Simulation summary

AlOCl/MoSi₂N₄ heterobilayer; r²SCAN+rVV10 with HSE06 band edges; CBM of AlOCl relative to MoSi₂N₄ 2.15 eV
Ca(OH)2 on PtSSe; r²SCAN+rVV10 with HSE06 band edges; CBM of Ca(OH)₂ relative to PtSSe 2.83 eV
ZrNCl on HfNBr; r²SCAN+rVV10 with HSE06 band edges; CBM of ZrNCl relative to HfNBr -0.514 eV
MgI2 on arsenene; r²SCAN+rVV10 with HSE06 band edges; CBM of MgI₂ relative to arsenene 1.01 eV